MoNi5 in P-1 was studied in r²SCAN, where its cell volume V (Z = 1) equals 67.12 Å³.
Within PET-OMat-S (machine-learned potential), Al6AsP2Sb3 in Cm is found to have a cell volume of 618.5 Å³ and a number of formula units Z of 2.
Within r²SCAN+rVV10, Hf4PdC3 in P63/mmc is found to have a unit cell volume (Z = 2) of 223.5 Å³.
Within r²SCAN+rVV10, monoclinic Ba2Sr5B4S13 in C2/c is found to have a cell volume V of 2249 Å³ and a number of formula units Z of 4.
Hf6ZrTiO16 in Amm2 was studied in PBEsol, where its unit cell volume equals 521.5 Å³ and its number of atoms in the cell equals 48.
In4GaPAs4 in R3m was studied in PET-MAD-S 1.6 (machine-learned potential), where its unit cell volume (hexagonal axes) equals 802.5 Å³ and its number of formula units Z equals 3.
orthorhombic RbLiHfF6 (rubidium lithium hafnium fluoride) in Cmcm was studied in r²SCAN, where its unit cell volume equals 553.3 Å³ and its number of formula units Z equals 4.
monoclinic SrCaMg4P2As2 in Cm was studied in r²SCAN, where its cell volume (20 atoms) equals 465.8 Å³.
MgPt2Zn in P4/mmm was studied in r²SCAN, where its unit-cell volume equals 58.77 Å³ and its number of atoms in the cell equals 4.
PdSe2 in Pa-3 was studied in PBE, where its unit cell volume (Z = 4) equals 246.5 Å³ and its volume per atom equals 20.54 Å³.
orthorhombic LiAgFeNbO5 in Cmc2_1 was studied in r²SCAN, where its volume of the conventional unit cell equals 874.1 Å³ and its number of atoms in the cell equals 72.
orthorhombic PtCoGeSi in Pmc2_1 was studied in SevenNet-0 (machine-learned potential), where its unit-cell volume (Z = 2) equals 113.4 Å³ and its volume per atom equals 14.17 Å³.